When Ag1 Ba1 La1 Se3 (space group Cmcm) is calculated with r²SCAN+rVV10, the Vzz(Ag) is -2.50 ×10²¹ V/m², the Ag-site field-gradient asymmetry parameter is 0.98, the Vzz(Ba) is -3.17 ×10²¹ V/m², the Ba-site field-gradient asymmetry parameter is 0.20, the modulus of the barium nuclear quadrupole coupling e²Qq/h is 18.1 MHz and the max. NQR freq. (Ba) is 9.11 MHz.